Computed values

Compound, Symmetry, Functional, Result, experimental value
Hf-Zr-Zn compound Hf₃ZrZn₄, P4/mmm, r²SCAN, modulus of rigidity 55.3 GPa; tensile modulus 144 GPa; Poisson's ratio 0.30; ρ 10.4 g/cm^3; bulk modulus B 123 GPa; universal anisotropy factor A_U 1.7, -
BaGa2As2, P21/c, r2SCAN+rVV10, modulus of rigidity 27.9 GPa; tensile modulus 69.4 GPa; Poisson's ratio 0.24; ρ 5.56 g/cm^3; bulk modulus B 43.9 GPa; universal anisotropy factor A_U 1.4, "BaGa2As2 (phase not stated): density = 5.53 g/cm³ (200 K, calculated from X-ray cell)"
titanium cobalt germanide Ti₄Co₄Ge₇, I4/mmm, r²SCAN, modulus of rigidity 103 GPa; tensile modulus 258 GPa, -
AgF₃ (silver trifluoride), P6₁22, r²SCAN, modulus of rigidity 14.4 GPa; tensile modulus 38.3 GPa; Poisson's ratio 0.33; ρ 4.86 g/cm^3; bulk modulus B 35.7 GPa; universal anisotropy factor A_U 1.1, -
KMnO4, Pnma, r2SCAN+rVV10, modulus of rigidity 9 GPa; tensile modulus 24 GPa, -
calcium lanthanum telluride Ca₄LaTe₅, I4/mmm, r2SCAN+rVV10, modulus of rigidity 28 GPa; tensile modulus 69 GPa, -
Bi2MnS4, Fd-3m, r2SCAN+rVV10, modulus of rigidity 20.0 GPa; tensile modulus 54.2 GPa; Poisson's ratio 0.36; ρ 5.64 g/cm^3; bulk modulus B 64.0 GPa; universal anisotropy factor A_U 0.15, -
InTa₄C₂As, P6̄m2, r²SCAN, modulus of rigidity 107 GPa; tensile modulus 271 GPa; Poisson's ratio 0.27; ρ 13.1 g/cm^3; bulk modulus B 196 GPa; universal anisotropy factor A_U 0.75, -
V₂Ba₂Te₂O₁₁, P2₁/m, r²SCAN, modulus of rigidity 23.5 GPa; tensile modulus 60.1 GPa; Poisson's ratio 0.28; ρ 4.83 g/cm^3; bulk modulus B 44.9 GPa; universal anisotropy factor A_U 0.57, -
Li5AlO4, Pbca, r²SCAN, modulus of rigidity 59.4 GPa; tensile modulus 146 GPa; Poisson's ratio 0.23; ρ 2.29 g/cm^3; bulk modulus B 88.7 GPa; universal anisotropy factor A_U 0.11, Li5AlO4 (phase not stated): density = 2.22 g/cm³
In2Ga4O9, P-3c1, r2SCAN+rVV10, modulus of rigidity 86 GPa; tensile modulus 227 GPa, -
CuGa₂O₄H, P1, r2SCAN+D4, modulus of rigidity 23 GPa; tensile modulus 62 GPa, -